Q: What does DFT (PBEsol) give for rhombohedral Ta₄WC₅ (space group R3m, no. 160)?
A: The volume of the conventional unit cell (hexagonal axes) is 386.8 Å³, the number of atoms in the cell is 30 and the volume per atom is 12.89 Å³.

Task: estimate the DFT (PBEsol) result for monoclinic FeZr₂Si₂ (space group C2/m, no. 12).
Answer: volume of the conventional unit cell 313.9 Å³ and number of atoms in the cell 20

Task: estimate the r2SCAN meta-GGA result for monoclinic AlSc₂Y₂N₅ (space group C2/m, no. 12).
Answer: volume of the conventional unit cell (20 atoms) 244.9 Å³ and volume per atom 12.25 Å³

Q: What does DFT (PBEsol) give for CaIrO3-type MgSiO₃?
A: The volume of the conventional unit cell (20 atoms) is 164.9 Å³.

Q: What does DFT-LDA give for orthorhombic RbSb (space group P2₁2₁2₁, no. 19)?
A: The volume of the conventional unit cell is 626.7 Å³ and the number of atoms in the cell is 16.

Task: estimate the DFT-LDA result for monoclinic GaZr₁₅Si₁₆ (space group C2, no. 5).
Answer: volume of the conventional unit cell (64 atoms) 1082 Å³

Q: What does EAM (force field) give for monoclinic Au₄Pd (space group C2/m, no. 12)?
A: The volume of the conventional unit cell is 165.2 Å³, the number of atoms in the cell is 10 and the volume per atom is 16.52 Å³.

Q: What does optB86b-vdW give for monoclinic HgAg₂SiS₃Te (space group Cm, no. 8)?
A: The volume of the conventional unit cell is 383.8 Å³ and the number of atoms in the cell is 16.

Q: What does DFT-LDA give for Ga2AsCl (space group Pmn21)?
A: The volume of the conventional unit cell is 162.9 Å³ and the number of atoms in the cell is 8.

Task: estimate the DFT (PBEsol) result for trigonal AlIn₅N₃P₃ (space group P3m1, no. 156).
Answer: volume of the conventional unit cell 230.6 Å³, number of atoms in the cell 12 and volume per atom 19.21 Å³

Task: estimate the DFT (PBEsol) result for rhombohedral Al₂Ga₂P₃Sb (space group R3m, no. 160).
Answer: volume of the conventional unit cell (hexagonal axes) 535.1 Å³ and number of atoms in the cell 24

Q: What does optPBE-vdW give for RuNi2AlC (space group P4/mmm)?
A: The volume of the conventional unit cell is 58.00 Å³, the number of atoms in the cell is 5 and the volume per atom is 11.60 Å³.

Task: estimate the PET-OMat-S (machine-learned potential) result for orthorhombic CuCa₂ (space group Pnma, no. 62).
Answer: volume of the conventional unit cell (12 atoms) 361.5 Å³ and volume per atom 30.13 Å³

Task: estimate the HISS result for tetragonal Ga₄BP₅ (space group I-4, no. 82).
Answer: volume of the conventional unit cell 359.1 Å³ and number of formula units Z 2

Q: What does HSE06+D3 give for tetragonal ScClF₂ (space group P4/mmm, no. 123)?
A: The volume of the conventional unit cell is 346.9 Å³ and the number of formula units Z is 4.

Task: estimate the r2SCAN+U+rVV10 result for monoclinic Fe₂CuGeC₂O₄F₁₂ (space group C2/c, no. 15).
Answer: volume of the conventional unit cell 1130 Å³ and number of atoms in the cell 88

Task: estimate the r2SCAN+D3(BJ) result for CuGa3P2Te2 (space group P-4m2).
Answer: volume of the conventional unit cell (8 atoms) 186.4 Å³

Task: estimate the HSE06 hybrid DFT result for monoclinic InZnTlI₂Br₄ (space group C2, no. 5).
Answer: volume of the conventional unit cell 656.1 Å³ and number of formula units Z 2

Q: What does r2SCAN meta-GGA give for hexagonal InTlY₄Se₂ (space group P-6m2, no. 187)?
A: The volume of the conventional unit cell (8 atoms) is 215.1 Å³.

Q: What does SOGGA11 give for monoclinic SnSb₂O₆ (space group C2/c, no. 15)?
A: The volume of the conventional unit cell (36 atoms) is 480.0 Å³ and the volume per atom is 13.33 Å³.

Q: What does r2SCAN meta-GGA give for tetragonal V₈W₃Mn (space group P-4m2, no. 115)?
A: The volume of the conventional unit cell (12 atoms) is 167.6 Å³.

Task: estimate the rev-vdW-DF2 result for orthorhombic Cr₃InO₄Cl₄ (space group Fmm2, no. 42).
Answer: volume of the conventional unit cell (48 atoms) 806.0 Å³ and volume per atom 16.79 Å³

Q: What does r2SCAN meta-GGA give for trigonal Sc₂BN₃ (space group P-3m1, no. 164)?
A: The volume of the conventional unit cell is 56.65 Å³ and the number of atoms in the cell is 6.

Q: What does DFT (PBE) give for Ti2TaVSi8 (space group C222)?
A: The volume of the conventional unit cell is 335.8 Å³ and the number of formula units Z is 2.